r²SCAN+D3(BJ) gives CuC2N3 in Cmcm a unit cell volume of 304.9 Å³, a number of atoms in the cell of 24 and a volume per atom of 12.70 Å³.

r²SCAN+rVV10 gives Pb4CdTe5 in R-3m a unit cell volume (hexagonal axes, 30 atoms) of 982.8 Å³ and a volume per atom of 32.76 Å³.

r²SCAN gives FrZnAs in P-6m2 a unit cell volume of 95.20 Å³ and a number of formula units Z of 1.

PBEsol gives Cr6IrPd in P-6m2 a unit cell volume of 96.72 Å³ and a number of formula units Z of 1.

r²SCAN predicts that Ba2As in I4/mmm has a unit cell volume (12 atoms) of 455.6 Å³.

MACE-MPA-0 (machine-learned potential) gives Ti2PtNiSn2 in R3m a unit cell volume (hexagonal axes) of 339.8 Å³ and a number of atoms in the cell of 18.

r²SCAN gives NbPtAu in Cmcm a unit cell volume (12 atoms) of 197.9 Å³ and a volume per atom of 16.49 Å³.

PBEsol gives InGa3Sb3As in Pmm2 a unit cell volume of 227.0 Å³, a number of formula units Z of 1 and a volume per atom of 28.37 Å³.